First-principles data

AgHgNiF$_6$ (C2/c, #15) by r2SCAN+U shifted to the HSE06 gap => calculated onset above band gap 0.09 eV, onset of direct absorption at 10 per μm 2.65 eV, direct absorption at 589 nm 0.00 per μm, efficiency of an ideal solar cell 0.5 μm thick by direct absorption 14.7 %
Sr$_5$Sn$_2$P$_6$ (Pbam, #55) by r2SCAN+rVV10 => electrons per atom (filled shells, Sn 5s) 1.3, band centre from the valence band top (filled shells, Sn 5s) -8.28 eV, electrons per atom (filled shells, Sn 5p) 2.4, electrons per atom (filled shells, P 3p) 4.4, band centre from the valence band top (filled shells, P 3p) -1.86 eV